formula & symmetry & case & method & median phonon mean free path for heat conduction [nm] & thermal-conductivity-weighted median phonon group velocity [km s⁻¹] & median lifetime of the phonons responsible for heat conduction [ps] \\
\hline
Cu3Ni(OH)6Cl2 & R-3m & at 300 K & r²SCAN+U & 42 & 3.0 & 13 \\